AlGa₃SnAs₂Se (space group Cm, no. 8) was studied in PET-MAD-S 1.6 (machine-learned potential), where its unit cell volume (16 atoms) equals 397.5 Å³.
BaPt (space group R-3m) was studied in HSE06, where its unit cell volume (hexagonal axes, Z = 6) equals 461.7 Å³.
Na₂Ti₁₂O₂₅ (space group P1, no. 1) was studied in HSE06, where its unit cell volume (Z = 2) equals 960.2 Å³.
W₃B₂ (space group P4/mbm, no. 127) was studied in r²SCAN+SOC, where its unit cell volume equals 114.7 Å³, its number of atoms in the cell equals 10 and its volume per atom equals 11.47 Å³.
Within PBE, LiGdO2 (space group Pnma) is found to have a unit cell volume (Z = 4) of 210.4 Å³ and a volume per atom of 13.15 Å³.
NbCrB4 (space group P6/mmm) was studied in r2SCAN, where its unit cell volume equals 51.78 Å³, its number of formula units Z equals 1 and its volume per atom equals 8.630 Å³.
TiFeOsSi (space group F-43m) was studied in r2SCAN, where its unit cell volume equals 200.6 Å³, its number of atoms in the cell equals 16 and its volume per atom equals 12.54 Å³.
TiAu6Pb (space group C2/m) was studied in PBEsol, where its unit cell volume equals 296.6 Å³ and its number of atoms in the cell equals 16.